Sr2FeO3Cl (P4/nmm) by r2SCAN+U (remark: without LO-TO splitting) -> highest phonon wavenumber at q = 0 (without LO–TO splitting) 641 cm^-1